{"compound": "V6O13", "space_group": "C2/m", "method": "r²SCAN", "unit cell volume (38 atoms) [Å³]": 488.7}
{"compound": "GaAl2N3", "space_group": "I4/mmm", "method": "CHGNet 0.3.0 (machine-learned potential)", "unit cell volume (Z = 2) [Å³]": 107.2}
{"compound": "Ti2Sn3S4Se6", "space_group": "P3m1", "method": "r²SCAN+D3(BJ)", "unit cell volume (15 atoms) [Å³]": 350.4, "volume per atom [Å³]": 23.36}
{"compound": "TaWMo", "space_group": "I4mm", "method": "GGA-PBEsol", "unit cell volume [Å³]": 96.76, "number of atoms in the cell": 6}